DFT results

[r²SCAN] rhombohedral Ti₄Ni₃ (R-3, no. 148): magnetic moment per atom = 0.00 μB per atom